Compound, Symmetry, Functional, Remark, Magnetic moment per formula unit [μB]
MnTi5S10, P-3m1, r²SCAN+rVV10, -, 3.10
trigonal SnPbGa3Hf10C6, P3m1, r2SCAN, -, 0.00
ZrMn2Cd3, P4/mmm, PBEsol, -, 0.00
rhombohedral SrCoB2O6, R-3, r²SCAN+U, -, 0.00
KCuTe, P63/mmc, r²SCAN+rVV10, -, 0.00
tetragonal V3Sr4O10, I4/mmm, r2SCAN, -, 3.00
monoclinic Al18In17SiP36, Pm, r²SCANh, -, 0.00
Na2SO4, P-3m1, r²SCAN+rVV10, -, 0.00
LiZr3I6, P-1, r²SCAN+D3, -, 0.00
rhombohedral PbSe, R-3, PBE, -, 0.00
Eu2YTaO6, P21/c, r2SCAN, -, 0.00
Ni2MnTe3, P63/mmc, r2SCAN, -, 0.00
TiCoNiAl, F-43m, r2SCAN, -, 2.0
tetragonal Cd4TeSeS2, I-42m, r²SCAN+rVV10, -, 0.00
Cs2Mn3InF12, R-3m, r²SCAN+U, -, 0.00
monoclinic CrRh3As4, Pm, PBEsol, other calculations of this phase find no net moment, 1.30
tetragonal WIr2O6, P42/mnm, r²SCAN+U, -, 0.00
BaTa2O6, P-31m, PBE0, -, 0.00
orthorhombic CrScCoO4, Imma, r2SCAN, -, 0.00
tetragonal Cr2LuGe2, I4/mmm, r2SCAN, -, 0.00
tetragonal MoLaO4, I41/amd, HISS, another spin order may be lower, 1.00
monoclinic Pb3Cu3P4O16, C2/c, r2SCAN, -, 1.00
CoGa2SSe3, P1, PBEsol, not the ground state, 3.00
rhombohedral SnGd2O5, R-3m, r²SCAN+rVV10, -, 0.00